DFT results

Compound  Space group  Functional  Result
ScYTa2O8  P2, monoclinic  MACE-MPA-0+D3(BJ) (machine-learned potential)  minimum optical phonon frequency ω_min at the Γ point (imaginary modes negative) 86.86 cm-1
CoGeTeO6  P-31c, trigonal  r²SCAN+U  magnetic moment per atom 0.00 μB/atom